orthorhombic LiP₅ (Pna2₁, no. 33), electrons in the conduction band | HSE06 + SOC | maximum power factor divided by relaxation time at 300 K: 13 ×10¹⁰ W/(m K² s) | maximum power factor divided by relaxation time at 600 K: 30 ×10¹⁰ W/(m K² s) | maximum power factor divided by relaxation time at 900 K: 48 ×10¹⁰ W/(m K² s)
hexagonal ZrTa₂N₃ (P6̄2c, no. 190) | PBEsol | bulk modulus K: 286 GPa